Calculated properties

Sc2Cu2Ra4O9 (space group Fmmm) by r²SCAN+U → d_NN(Cu–O) 1.82 Å, d_NN(Sc–O) 2.10 Å, d_NN(Ra–O) 2.77 Å
AuPd3La2As4 (space group C222), Zr atom occupying a La lattice site, 1/6 substitution by DFT-PBEsol → cell length a 6.355 Å, lattice parameter b 6.387 Å, unit-cell edge length c 9.545 Å, doped-site bond distance d_avg, averaged over the 18 nearest neighbours 3.348 Å, volumetric strain based on volume per atom -0.971 %
P2S3 (space group Pmn21), temperature: 600 K by r²SCAN+rVV10 → heat-carrier mean free path (median) 6.7 nm, median v_g (heat carriers) 2.5 km/s, thermal-conductivity-weighted median phonon lifetime 2.5 ps
C13H11CuN3O2S (space group P-1) by DFT-HSE06 → calculated bandgap 3.39 eV
Ba5Sb2P (space group C2/c) by r²SCAN+rVV10 → C11 39.4 GPa, C12 20.5 GPa, C13 16.3 GPa, C22 34.7 GPa, C23 21.7 GPa, C33 56.3 GPa
Zn2Au2MgSr (space group P-3m1) by r²SCAN+SOC → cell volume per atom 20.9 Å³/atom
amorphous Ta–Ti–Ge–O (21.2 at.% Ta, 5.1 at.% Ti, 3.6 at.% Ge and 70.2 at.% O) by r²SCAN+rVV10 (remark: a learned potential made the glass) → constant-volume specific heat (harmonic approximation, 100 K) 0.142 J g⁻¹ K⁻¹, constant-volume specific heat (harmonic approximation, 150 K) 0.210 J g⁻¹ K⁻¹, constant-volume specific heat (harmonic approximation, 200 K) 0.263 J g⁻¹ K⁻¹, constant-volume specific heat (harmonic approximation, 250 K) 0.303 J g⁻¹ K⁻¹, constant-volume specific heat (harmonic approximation, 300 K) 0.334 J g⁻¹ K⁻¹, constant-volume specific heat (harmonic approximation, 400 K) 0.375 J g⁻¹ K⁻¹
LaKP2S6 (space group P21/c) by DFT-r2SCAN → C44 20.8 GPa, C55 11.2 GPa, C66 11.2 GPa, C15 -1.1 GPa, C25 -3.9 GPa, C35 -4.9 GPa
HfCu2As2 (space group P-3m1) by DFT-HSE06 (remark: doubtful: it includes the strain energy of another functional's geometry) → formation enthalpy -0.56 eV per atom
HgAg2SiSe3S (space group Cm) by r²SCAN + spin-orbit coupling → valence-band spin splitting 40 meV, valence-band spin-splitting constant 0.25 eV Å, conduction-band spin splitting Δ_c 0.00 meV, SOC-induced spin-splitting parameter α (conduction band) 0.17 eV Å
CsKAu2Te2 (space group P-3m1) by r²SCAN+rVV10 → V_zz at the Cs nucleus -7.06 ×10²¹ V/m², asymmetry parameter of the electric field gradient at Cs 0.00, Cs quadrupolar coupling constant C_Q (absolute value) 0.585 MHz, highest ν_NQR(Cs) 0.125 MHz, V_zz at the K nucleus -0.29 ×10²¹ V/m², asymmetry parameter of the electric field gradient at K 0.00
EuRbGeS4 (space group P21) by r²SCAN+rVV10 → rubidium 4p occupation number per atom 6.0, E_F-referenced center of mass of the occupied Rb 4p partial DOS -10.01 eV, europium 5d occupation number per atom 1.7, europium 4f occupation number per atom 6.4, E_F-referenced center of mass of the occupied Eu 4f partial DOS -1.06 eV, germanium 4s occupation number per atom 1.1